Simulation summary

Mn2SiGe (space group P21) / PBEsol / net magnetic moment: 1.98 μB per formula unit
monoclinic Na<sub>2</sub>AuCoO<sub>4</sub> (space group No. 6) / LMBJ / net magnetic moment: 0.00 μB per formula unit
rhombohedral KNaGa<sub>2</sub>H<sub>8</sub> (space group No. 166) / r²SCAN+rVV10 / net magnetic moment: 0.00 μB per formula unit
tetragonal Y<sub>2</sub>MnAsO<sub>8</sub> (space group No. 119) / LDA (remark: other calculations of this phase find no net moment) / net magnetic moment: 2.00 μB per formula unit